First-principles data

crystal	symmetry	case	theory	result
MgCN2	R-3m, rhombohedral	at 8 gigapascals	DFT-PBEsol	lowest optical phonon at the zone centre (negative if imaginary) 283.9 cm⁻¹
ScAu3O6	P-1, triclinic	-	DFT-r2SCAN	electronic permittivity 6.50; ionic permittivity 4.96; refractive index 2.55; birefringence 0.759; reflectance below the gap 0.191; electronic polarisability 20.8 Å³ per formula unit
LiCrSi2O6	C2/c	-	r²SCAN+SOC	magnetic anisotropy constant 0.022 MJ/m³; magnetic anisotropy energy 0.014 meV per magnetic atom
ordered Ga0.2Al0.8	R-3m, rhombohedral	-	DFT-r2SCAN	mean Bader basin volume (Ga) 18.3 Å³; mean Bader basin volume (Al) 15.6 Å³
ordered Mg0.5Hg0.5GeAs2	I-4, tetragonal	uniaxial strain ∥ [001]: -1.2%	PET-OMAD-S (machine-learned potential)	lowest optical phonon at the zone centre (negative if imaginary) 31.43 cm⁻¹
PdCuCs2O4	Amm2, orthorhombic	-	r²SCAN shifted to the HSE06 gap	calculated onset above band gap 0.03 eV; onset of direct absorption at 10 per μm 1.62 eV; efficiency of an ideal solar cell 0.5 μm thick by direct absorption 24.4 %
Ba4Ge3S9Cl2	P63, hexagonal	-	r²SCAN+rVV10	electron density of states mass 0.83 m_e; effective density of conduction states at 300 K 1.9e+19 per cm³; distance to the next conduction band 0.22 eV; hole mass 8.2 m_e; hole density of states mass 12 m_e; effective density of valence states at 300 K 1.1e+21 per cm³
stannite-type ZnCu2GeTe4	-	-	r²SCAN+rVV10	elastic constant (C11) 79.5 GPa; elastic constant (C12) 45.1 GPa; elastic constant (C13) 46.4 GPa; elastic constant (C33) 79.0 GPa; elastic constant (C44) 36.5 GPa; elastic constant (C66) 34.8 GPa
La2CoInBi	P4/mmm	-	r²SCAN+rVV10	states at the Fermi level per eV per atom of its element (La 5d) 0.58; states at the Fermi level per eV per atom of its element (La 4f) 0.068; states at the Fermi level per eV per atom of its element (Co 3d) 0.30; states at the Fermi level per eV per atom of its element (In 5s) 0.017; states at the Fermi level per eV per atom of its element (In 5p) 0.28; states at the Fermi level per eV per atom of its element (Bi 6s) 0.011
Lu3Ge4	Cmcm, orthorhombic	-	DFT-r2SCAN	shear modulus 58 GPa; Young's modulus 141 GPa
YCoB2O6	Pbcn	no spin	r²SCAN+U	formation energy -2.58 eV/atom
Au2Ag4Sr	Cmmm, orthorhombic	-	DFT-r2SCAN	states at the Fermi level per eV per atom of its element (Sr 4d) 0.44; states at the Fermi level per eV per atom of its element (Ag 4d) 0.038; states at the Fermi level per eV per atom of its element (Au 5d) 0.054